DFT results

DFT (PBEsol) run on CdHfNbC (P2/m) finished: formation enthalpy = -0.50 eV atom⁻¹
r2SCAN meta-GGA run on ZrGa2Ge (#63) finished: formation enthalpy = -0.47 eV atom⁻¹